At the DFT (r2SCAN) level, PdZn (C2/m) shows an unscreened plasma energy of the conduction electrons of 6.96 eV, a lowest bare plasma energy over all polarisations of 5.98 eV, a −ε1/ε2 at 633 nm of 0.65, a percentage of solar radiation absorbed by an opaque slab of 33 %, a T_vis of a 10 nm film of 35 % and a hyperbolic bandwidth of 0.00 eV.